## CdSnZn2Te4 (C2/m)
PET-OMat-S (machine-learned potential) results
unit cell volume: 434.3 Å³
number of formula units Z: 2
volume per atom: 27.14 Å³

## triclinic MgAg2GeSe4 (P1)
PET-MAD-S 1.6 (machine-learned potential) results
unit cell volume: 414.5 Å³
number of formula units Z: 2
volume per atom: 25.91 Å³

## hexagonal Ti3Mo3Ge2Si (P-62m)
HISS results
unit cell volume: 135.6 Å³
number of formula units Z: 1

## InGaAl4P2As4 (Cm)
PET-MAD-S 1.6+D3(BJ) (machine-learned potential) results
unit cell volume (24 atoms): 541.1 Å³
volume per atom: 22.54 Å³

## Zr2VO5(PO4) (Aem2)
DFT (PBEsol) results
unit cell volume (Z = 4): 722.8 Å³

## Ni2In (Fd-3m)
TPSS results
unit cell volume (Z = 8): 326.3 Å³
volume per atom: 13.60 Å³

## rhombohedral MgHg6Te7 (magnesium mercury telluride) (R3m)
DFT-LDA results
unit cell volume (hexagonal axes): 1405 Å³
number of atoms in the cell: 42
volume per atom: 33.46 Å³

## trigonal ZnHg7SSe7 (P3m1)
r2SCAN meta-GGA results
unit cell volume: 452.0 Å³
number of atoms in the cell: 16